Computed values

AlRuW2 (space group No. 65) / HISS / density of states within about 0.2 eV of the Fermi energy 0.503 states/eV per atom
Al4CuNi4Pt(010) (space group No. 38), 7.6 Å film / BEEF-vdW / density of states within about 0.2 eV of the Fermi energy 0.564 states/eV per atom
Ta4Re (space group R-3m) / AM05 / density of states within about 0.2 eV of the Fermi energy 0.856 states/eV per atom
VNi6Bi (space group P4/mmm), -1% biaxial strain in the (001) plane / PBEsol (remark: doubtful: the average over energy may be far from the value at the Fermi level itself, and can even change the other way) / density of states within about 0.2 eV of the Fermi energy 0.807 states/eV per atom
PbCu6Pt (space group No. 187) / AM05 (remark: doubtful: the k-mesh, or the interpolation on it, may be too coarse) / density of states within about 0.2 eV of the Fermi energy 0.259 states/eV per atom
W3MoCr2 (space group P4/mmm), (110) surface, 4.3 Å film / LDA / density of states within about 0.2 eV of the Fermi energy 1.238 states/eV per atom
PbAlBa2S6 (space group No. 123) / r²SCAN / density of states within about 0.2 eV of the Fermi energy 0.645 states/eV per atom
VFeCoRh (space group Pmmm) / MVS (remark: doubtful) / density of states within about 0.2 eV of the Fermi energy 0.748 states/eV per atom / average band velocity magnitude at E_F 3.463 10⁵ m/s / spin polarisation of the electronic states near the Fermi level -81.53 % / largest local spin magnetic moment μ_spin 2.698 μ_B